First-principles data

trigonal Al5GaN6 (space group P31m) / PBEsol / frequency of the lowest Γ-point optical mode (negative values denote imaginary frequencies) 201.4 1/cm / average high-frequency dielectric constant 4.766 / mean κ_lat (T = 300 K) 116.9 W/m·K / lattice contribution to the thermal conductivity normal to the c axis at 300 K 114.7 W/m·K / lattice thermal conductivity κL along c at 300 K 121.2 W/m·K / average κL at 300 K (isotopically pure) 120.5 W/m·K
trigonal S3TeZr2 (space group P3m1), -0.5% biaxial strain in the (0001) plane / rVV10 / frequency of the lowest Γ-point optical mode (negative values denote imaginary frequencies) 26.41 1/cm
CoPt2NiAl4 (space group Cmmm) / PBEsol / frequency of the lowest Γ-point optical mode (negative values denote imaginary frequencies) 51.11 1/cm
wolframite InNbO4, at 4 GPa / HSE06 / frequency of the lowest Γ-point optical mode (negative values denote imaginary frequencies) 123.3 1/cm
tetragonal BP (space group P4_2/mnm) / GFN1-xTB (tight binding) / frequency of the lowest Γ-point optical mode (negative values denote imaginary frequencies) 70.08 1/cm
tetragonal Li3NbO4 (space group I4/mmm), -1.5% biaxial strain in the (110) plane / r2SCAN+D3(BJ)-ATM / frequency of the lowest Γ-point optical mode (negative values denote imaginary frequencies) -79.02 1/cm / average high-frequency dielectric constant 4.562 / polarization-averaged long-wavelength refractive index 2.136
trigonal C4SiTi2V (space group P3m1) / HSE06 / frequency of the lowest Γ-point optical mode (negative values denote imaginary frequencies) 102.0 1/cm
L21 Co2GaHf, -3% uniaxial strain along [111] / HSE06 (remark: doubtful) / frequency of the lowest Γ-point optical mode (negative values denote imaginary frequencies) 163.0 1/cm
hexagonal HfSe6Zr5 (space group P-62m) / PBEsol / frequency of the lowest Γ-point optical mode (negative values denote imaginary frequencies) -29.54 1/cm
rhombohedral CuF3 (space group R-3c), -1.2% biaxial strain in the (10-10) plane / PET-OMAD-S+D3(BJ) (machine-learned potential) / frequency of the lowest Γ-point optical mode (negative values denote imaginary frequencies) 122.8 1/cm
Be2CdZn2Te5 (space group R3m) / r2SCAN / frequency of the lowest Γ-point optical mode (negative values denote imaginary frequencies) 28.72 1/cm / average high-frequency dielectric constant 7.418 / polarization-averaged long-wavelength refractive index 2.724
BaCdGa2Al (space group I-4m2) / r2SCAN / frequency of the lowest Γ-point optical mode (negative values denote imaginary frequencies) 70.67 1/cm
monoclinic Ag3CdPt6 (space group Pm), +2.25% biaxial strain in the (010) plane, other dimensions held / r2SCAN / frequency of the lowest Γ-point optical mode (negative values denote imaginary frequencies) 29.51 1/cm
pyrite-type SiO2 (space group Pa-3), at 6 GPa / AM05 / frequency of the lowest Γ-point optical mode (negative values denote imaginary frequencies) 324.6 1/cm / average high-frequency dielectric constant 3.979 / polarization-averaged long-wavelength refractive index 1.995 / birefringence (ne − no) 0.000 [experimental value: SiO2 (amorphous) at ambient pressure: electronic permittivity 2.13; SiO2 (amorphous, fused quartz) at ambient pressure: refractive index 1.46 (visible); SiO2 (quartz (amethyst), P3121) at ambient pressure: size of the birefringence 0.009 (single crystal)]
rhombohedral BBe2F2KO3 (space group R32) / PBEsol / frequency of the lowest Γ-point optical mode (negative values denote imaginary frequencies) 77.45 1/cm / mean κ_lat (T = 300 K) 2.945 W/m·K / lattice contribution to the thermal conductivity normal to the c axis at 300 K 4.004 W/m·K / lattice thermal conductivity κL along c at 300 K 0.825 W/m·K / average κL at 300 K (isotopically pure) 2.966 W/m·K [experimental value: thermal conductivity 2.5 W/(m K) (single crystal)]
orthorhombic B2C2Mg (space group Pnnm), +5.4% shear strain between [010] and [001] / r2SCAN+D3(BJ)-ATM / frequency of the lowest Γ-point optical mode (negative values denote imaginary frequencies) 152.8 1/cm / average high-frequency dielectric constant 7.728 / polarization-averaged long-wavelength refractive index 2.780
trigonal F2O6P2Zr (space group P-3m1), +3% biaxial strain in the (0001) plane, other dimensions held / r2SCAN+D3(BJ) / frequency of the lowest Γ-point optical mode (negative values denote imaginary frequencies) 72.94 1/cm
orthorhombic BaCdLa2O5 (space group Immm) / MACE-MPA-0 (machine-learned potential) / frequency of the lowest Γ-point optical mode (negative values denote imaginary frequencies) -146.1 1/cm
tetragonal Ca4GeSe5 (space group I4) / HSEsol / frequency of the lowest Γ-point optical mode (negative values denote imaginary frequencies) 66.08 1/cm
hexagonal GaInO3, -0.8% biaxial strain in the (11-20) plane / PBEsol / frequency of the lowest Γ-point optical mode (negative values denote imaginary frequencies) 83.50 1/cm / mean κ_lat (T = 300 K) 22.29 W/m·K / lattice contribution to the thermal conductivity normal to the c axis at 300 K 22.80 W/m·K / lattice thermal conductivity κL along c at 300 K 21.29 W/m·K / average κL at 300 K (isotopically pure) 22.39 W/m·K
trigonal GdIn2N6Sc3 (space group P3m1) / PET-OMat-S (machine-learned potential) / frequency of the lowest Γ-point optical mode (negative values denote imaginary frequencies) 62.06 1/cm
monoclinic I4PbTl2 (space group C2/m) / MACE-MPA-0 (machine-learned potential) / frequency of the lowest Γ-point optical mode (negative values denote imaginary frequencies) 17.86 1/cm
trigonal MgS4Te2Zn5 (space group P3m1) / PET-MAD-S 1.6 (machine-learned potential) / frequency of the lowest Γ-point optical mode (negative values denote imaginary frequencies) 25.52 1/cm / mean κ_lat (T = 300 K) 7.084 W/m·K / lattice contribution to the thermal conductivity normal to the c axis at 300 K 8.332 W/m·K / lattice thermal conductivity κL along c at 300 K 4.588 W/m·K / average κL at 300 K (isotopically pure) 7.338 W/m·K
trigonal Cu2P2PbSr (space group P-3m1), on the lattice of SrPbCu2As2 / PBEsol / frequency of the lowest Γ-point optical mode (negative values denote imaginary frequencies) 47.23 1/cm